First-principles data

With DFT-r2SCAN, we obtain for Cu3ScO3 [Pccm, No. 49] a formation energy of -1.6 eV per atom.

With DFT-r2SCAN, we obtain for Ga8Al [P-1] a formation energy of 0.1 eV per atom.

With DFT-PBEsol, we obtain for CoNiP [P4/nmm, No. 129] a formation energy of -0.6 eV per atom.

With DFT-r2SCAN, we obtain for Na2ReF7 [C2/c, No. 15] a formation energy of -2.7 eV per atom.

With DFT-HSE06, we obtain for La2CuFeO6 [P2_1/c, No. 14] a formation energy of -2.4 eV per atom.

With PET-OMat-S (machine-learned potential), we obtain for ordered Ba0.5Sr0.5MgSi0.75Ge0.25 [I4mm, No. 107] a formation energy of -0.4 eV per atom.

With r2SCAN+rVV10, we obtain for Ti3MoSe8 [P-3m1, No. 164] a formation energy of -1.1 eV per atom.

Calculations on Li3ErY2Se6 [C2/m] with DFT-r2SCAN yield a formation energy of -2.0 eV per atom.

With DFT-r2SCAN, we obtain for Mg3Pd2Pt [P-3m1, No. 164] a formation energy of -0.8 eV per atom.

With PET-OMat-S (machine-learned potential), we obtain for CaLiGe [P6_3/mmc, No. 194] a formation energy of -0.5 eV per atom.

Calculations on CeS2I2 [P-1] with r2SCAN+rVV10 yield a formation energy of -1.3 eV per atom.

With PBE0, we obtain for NbIr [P4/mmm, No. 123] a formation energy of -0.7 eV per atom.